r2SCAN+D3(BJ) run on ferroelectric orthorhombic hafnia finished: unit-cell volume = 132.6 Å³, number of formula units Z = 4
PET-OMAD-S (machine-learned potential) run on Tl2AgRhCl6 (space group Fm-3m) finished: volume of the conventional unit cell (40 atoms) = 956.7 Å³
DFT-r2SCAN run on orthorhombic H3NiY (space group Cmcm, No. 63) finished: volume of the conventional unit cell (20 atoms) = 186.0 Å³
rigid-ion Morse (force field) run on monoclinic zirconium dioxide (space group C2/m, No. 12) finished: cell volume = 266.0 Å³, number of atoms in the cell = 18
PET-OMat-S (machine-learned potential) run on cubic AlPt3 (space group Fm-3m, No. 225) finished: conventional cell volume = 246.9 Å³, number of atoms in the cell = 16
DFT-r2SCAN run on Ga8O5(BO4)(BO3)3 (space group Cm) finished: unit cell volume = 678.0 Å³, number of atoms in the cell = 60
DFT-r2SCAN run on monoclinic MoSc5 (space group Cm, No. 8) finished: unit cell volume (Z = 2) = 274.6 Å³, volume per atom = 22.88 Å³
DFT-HSE06 run on C-type lutetia finished: cell volume V (Z = 16) = 1122 Å³
DFT-PBE run on InAl2Sb3 (space group Imm2) finished: volume of the conventional unit cell (Z = 2) = 385.6 Å³, volume per atom = 32.13 Å³
PET-OMat-S (machine-learned potential) run on Mn2HgS2Te (space group I-4m2) (remark: not the ground state) finished: conventional cell volume (12 atoms) = 320.3 Å³
DFT-PBE run on trigonal CLiN2Ta2 (space group P-3m1, No. 164) finished: volume of the conventional unit cell = 64.80 Å³, number of atoms in the cell = 6
DFT-PBE run on FeAs2 (space group Pnnm) finished: volume of the conventional unit cell = 92.23 Å³, number of atoms in the cell = 6, volume per atom = 15.37 Å³
r2SCAN+U run on Lu2Mo2O7 (space group I41/a) finished: cell volume V = 530.6 Å³, number of formula units Z = 4
EAM (force field) run on CuCoPtNi (space group Pmmm) finished: unit cell volume = 46.84 Å³, number of formula units Z = 1
PW91 run on orthorhombic As3GaIn3Sb (space group Amm2, No. 38) finished: unit cell volume (16 atoms) = 473.2 Å³
SevenNet-l3i5 (machine-learned potential) run on tetragonal CoFe4In5 (space group P4/mmm, No. 123) finished: conventional cell volume = 159.0 Å³, number of formula units Z = 1, volume per atom = 15.90 Å³
r2SCAN+rVV10 run on Cs4As3 (space group Cmcm) finished: unit cell volume (Z = 4) = 1118 Å³, volume per atom = 39.94 Å³
DFT-r2SCAN run on trigonal Li2SeTa2Te3 (space group P3m1, No. 156) finished: cell volume = 172.0 Å³, number of atoms in the cell = 8
MACE-MPA-0+D3(BJ) (machine-learned potential) run on trigonal S4Se2Zr3 (space group P31m, No. 157) finished: unit cell volume = 206.4 Å³, number of formula units Z = 1
PET-OMat-S (machine-learned potential) run on TaCr2 (space group Fd-3m) finished: unit cell volume = 332.5 Å³, number of atoms in the cell = 24, volume per atom = 13.86 Å³
PET-OMat-S (machine-learned potential) run on rhombohedral AlAs3In6P4 (space group R3m, No. 160) finished: volume of the unit cell (hexagonal axes, 42 atoms) = 1129 Å³
DFT-r2SCAN run on cubic CaO12Pd3Ti4 (space group Im-3, No. 204) finished: unit cell volume = 420.8 Å³, number of atoms in the cell = 40
DFT-r2SCAN run on tetragonal GePt4Si3Y2 (space group P-4m2, No. 115) finished: unit-cell volume = 174.6 Å³, number of formula units Z = 1
r2SCAN+rVV10 run on LiIn5I6 (space group C2/m) finished: volume of the conventional unit cell (24 atoms) = 868.3 Å³